Calculated properties

When holes in Ba2Ti6O11N2 [Cm] is calculated with r2SCAN with spin–orbit coupling, the thermoelectric power (TEP) at 300 K with doping of 1e+18 per cubic centimetre is 699 uV/K, the thermoelectric power (TEP) at 300 K with doping of 1e+19 per cubic centimetre is 501 uV/K, the thermoelectric power (TEP) at 300 K with doping of 1e+20 per cubic centimetre is 301 uV/K and the thermoelectric power (TEP) at 300 K with doping of 1e+21 per cubic centimetre is 96 uV/K.